{"formula": "beta-silicon nitride", "case": "substitutional Ge on the Si site complexed with a Si-on-N antisite defect (Ge(Si)–Si(N))", "xc": "PBE0", "remark": "Ge_Si–Si_N can rearrange into a lower defect", "trap level E_t − E_v (+3/+2) [eV]": 1.47}
{"formula": "In₇AlAs₈", "sg": "F4̄3m", "case": "native As interstitial (Asᵢ)", "xc": "DFT-HSE06", "trap level E_t − E_v (+3/+2) [eV]": 0.12, "trap depth E_c − E_t (+3/+2) [eV]": 0.57, "trap level E_t − E_v (+2/+1) [eV]": 0.15, "trap depth E_c − E_t (+2/+1) [eV]": 0.54, "trap level E_t − E_v (+1/0) [eV]": 0.33, "trap depth E_c − E_t (+1/0) [eV]": 0.37}
{"formula": "praseodymium oxytelluride", "sg": "I4/mmm", "case": "substitutional Zr on the Pr site (Zr(Pr))", "xc": "DFT-HSE06", "remark": "further charges may be stable; 4f levels left out", "trap level E_t − E_v (+1/0) [eV]": 1.75, "trap depth E_c − E_t (+1/0) [eV]": 0.61}
{"formula": "Sr2YAg5S6", "sg": "C2/m", "case": "Y vacancy", "xc": "r2SCAN with HSE06 band edges", "remark": "further charges may be stable", "trap level E_t − E_v (+1/-1) [eV]": 0.46, "trap depth E_c − E_t (+1/-1) [eV]": 1.83, "trap level E_t − E_v (-1/-3) [eV]": 0.56, "trap depth E_c − E_t (-1/-3) [eV]": 1.73}
{"formula": "antiferrodistortive strontium titanate", "case": "native Sr interstitial (Srᵢ)", "xc": "r2SCAN with HSE06 band edges", "remark": "By its imaginary polar vibration the perfect crystal would distort at 0 K, and these numbers are for the undistorted form", "trap level E_t − E_v (+2/+1) [eV]": 3.38, "trap depth E_c − E_t (+2/+1) [eV]": 0.00, "trap level E_t − E_v (+1/0) [eV]": 3.38, "trap depth E_c − E_t (+1/0) [eV]": 0.00}
{"formula": "AgInTeS", "sg": "Cc", "case": "F on S's site", "xc": "r2SCAN+rVV10 with HSE06 band edges", "trap level E_t − E_v (+1/-1) [eV]": 0.93, "trap depth E_c − E_t (+1/-1) [eV]": 0.22}
{"formula": "CaTi2O5", "sg": "Pbam", "case": "Ni on Ti's site, site 4h at 0.12 0.64 0.5", "xc": "DFT-HSE06", "remark": "further charges may be stable", "trap level E_t − E_v (+4/+3) [eV]": 0.61, "trap depth E_c − E_t (+4/+3) [eV]": 3.68, "trap level E_t − E_v (+3/-1) [eV]": 0.77, "trap depth E_c − E_t (+3/-1) [eV]": 3.52, "trap level E_t − E_v (-1/-2) [eV]": 2.22, "trap depth E_c − E_t (-1/-2) [eV]": 2.07}
{"formula": "tritin octafluoride", "sg": "P2₁/c", "case": "missing F atom (V(F)), 4e (0.27, 0.69, 0.46)", "xc": "r2SCAN+rVV10 with HSE06 band edges", "remark": "further charges may be stable", "trap level E_t − E_v (+1/-1) [eV]": 1.97, "trap depth E_c − E_t (+1/-1) [eV]": 2.53}